Calculated properties

At the DFT-r2SCAN level, Ca3CuF4O2 (P4/mmm, no. 123) shows a cell volume (10 atoms) of 126.9 Å³ and a volume per atom of 12.69 Å³. At the MACE-MPA-0 (machine-learned potential) level, AlAs3Ga3Sb (Amm2, no. 38) shows a unit cell volume of 402.0 Å³, a number of formula units Z of 2 and a volume per atom of 25.13 Å³.